At the HSE06+MBD-FI (on r2SCAN+rVV10's structures) level, SnO (Pmn21) (scheme: MBD-FI, parts: layers) shows an exfoliation energy in HSE06+MBD-FI of 24.7 meV/Å².